Simulation summary

GGA-PBEsol gives TiPdGe (P-62m) (+3.6% biaxial strain in the (0001) plane, other dimensions held) a frequency of the lowest Γ-point optical mode (negative values denote imaginary frequencies) of 71.98 cm^-1. optB88-vdW predicts that Nb (Fddd, no. 70) has a frequency of the lowest Γ-point optical mode (negative values denote imaginary frequencies) of 24.29 cm^-1. PET-OMat-S (machine-learned potential) predicts that Sc2HgSeTe3 (P1, no. 1) has a frequency of the lowest Γ-point optical mode (negative values denote imaginary frequencies) of 25.06 cm^-1. r2SCAN meta-GGA gives Ga2Ir2YMg (P-3m1, no. 164) a frequency of the lowest Γ-point optical mode (negative values denote imaginary frequencies) of 75.36 cm^-1.